Simulation summary

crystal  symmetry  functional  result
GeO5ScY  No. 15  MACE-MPA-0 (machine-learned potential)  volume of the conventional unit cell 419.9 Å³; number of formula units Z 4
BBeFe  No. 63  DFT (r2SCAN)  conventional cell volume 96.00 Å³; number of atoms in the cell 12